Ba12Pt2Au5 [C2/m]
functional: DFT (r2SCAN)
electrons per atom (filled shells, Ba 5p): 6.0
band centre from the Fermi level (filled shells, Ba 5p): -14.44 eV
electrons per atom (filled shells, Pt 5d): 9.5
band centre from the Fermi level (filled shells, Pt 5d): -3.03 eV
electrons per atom (filled shells, Au 5d): 9.8
band centre from the Fermi level (filled shells, Au 5d): -4.73 eV